crystal & symmetry & method & unit cell volume (hexagonal axes) [Å³] & number of atoms in the cell \\
\hline
rhombohedral Ca$_{2}$Co$_{3}$Ag & #166 & PBEsol & 293.2 & 18 \\